First-principles data

PbWO4 (I41/amd) was studied in HSE06, where its unit cell volume (Z = 4) equals 421.4 Å³.
Within r2SCAN+U, Tb3CuO6 (terbium copper oxide) (P-1, triclinic) is found to have a unit cell volume (10 atoms) of 130.2 Å³.